Formula & Space group & System & Theory & Result \\
\hline
orthorhombic PtSi & Pnma & +3% biaxial strain in the (100) plane & DFT-PBEsol & lowest zone-center optical phonon frequency (negative if imaginary) -28.54 cm⁻¹ \\
YHBr$_2$ & P6$_3$/mmc, No. 194 & -1.2% biaxial strain in the (0001) plane & r2SCAN+D3(BJ) & lowest zone-center optical phonon frequency (negative if imaginary) 18.20 cm⁻¹ \\
ZnPbRb$_2$F$_6$ & Fm$\bar{3}$m, No. 225 & at 7.5 GPa & DFT-r2SCAN & lowest zone-center optical phonon frequency (negative if imaginary) -84.08 cm⁻¹; relative permittivity ε$_r$ (electronic contribution, averaged over directions) 2.625; directionally averaged long-wavelength refractive index 1.620; birefringence (n$_e$ − n$_o$) 0.000 \\
GaBr$_2$I & P$\bar{1}$, No. 2 & at 8 GPa & PET-MAD-S 1.6+D3(BJ) (machine-learned potential) & lowest zone-center optical phonon frequency (negative if imaginary) 41.92 cm⁻¹ \\
Pb$_4$GeSn$_3$ & Amm2, No. 38 & - & DFT-r2SCAN & lowest zone-center optical phonon frequency (negative if imaginary) 17.37 cm⁻¹ \\
Lu2GaAl2N5 & I-4m2 & - & DFT-r2SCAN & lowest zone-center optical phonon frequency (negative if imaginary) 62.43 cm⁻¹; relative permittivity ε$_r$ (electronic contribution, averaged over directions) 5.562; directionally averaged long-wavelength refractive index 2.358; birefringence (n$_e$ − n$_o$) 0.027 \\
titanium monoselenide (TiSe) & P$\bar{6}$m2, No. 187 & on the lattice of TiS & GFN1-xTB (tight binding) & lowest zone-center optical phonon frequency (negative if imaginary) 237.5 cm⁻¹ \\
RaLi$_2$GeSe$_4$ & I$\bar{4}$2m, No. 121 & +1.6% biaxial strain in the (001) plane & DFT-HSE06 & lowest zone-center optical phonon frequency (negative if imaginary) 56.00 cm⁻¹ \\
SrThCl6 & R-3 & +1.5% shear strain between [11-20] and [0001] & DFT-r2SCAN & lowest zone-center optical phonon frequency (negative if imaginary) 51.34 cm⁻¹; relative permittivity ε$_r$ (electronic contribution, averaged over directions) 2.764; directionally averaged long-wavelength refractive index 1.663 \\
NbTaHfC$_2$ & Imm2, No. 44 & - & MACE-MPA-0 (machine-learned potential) & lowest zone-center optical phonon frequency (negative if imaginary) 109.2 cm⁻¹ \\
L12 Fe$_3$Ge & - & +0.8% biaxial strain in the (001) plane & DFT-PBEsol & lowest zone-center optical phonon frequency (negative if imaginary) 170.7 cm⁻¹ \\
CdCa$_2$O$_3$ & Immm, No. 71 & - & MACE-MPA-0 (machine-learned potential) & lowest zone-center optical phonon frequency (negative if imaginary) 114.6 cm⁻¹ \\
AgPN2 & I-42d & - & DFT-r2SCAN & lowest zone-center optical phonon frequency (negative if imaginary) 97.24 cm⁻¹; relative permittivity ε$_r$ (electronic contribution, averaged over directions) 5.516; directionally averaged long-wavelength refractive index 2.349; birefringence (n$_e$ − n$_o$) -0.056 \\
chlorine (Cl) & Cmce, No. 64 & - & HSE06+D3 & lowest zone-center optical phonon frequency (negative if imaginary) 28.07 cm⁻¹ \\
Zn$_4$CdS$_5$ & R3m, No. 160 & on the lattice of CdZn4Se5 & PET-OMAD-S (machine-learned potential) & lowest zone-center optical phonon frequency (negative if imaginary) 42.23 cm⁻¹ \\
ScMo2Si2 & P4/mbm & - & PET-MAD-S 1.6 (machine-learned potential) & lowest zone-center optical phonon frequency (negative if imaginary) 124.9 cm⁻¹ \\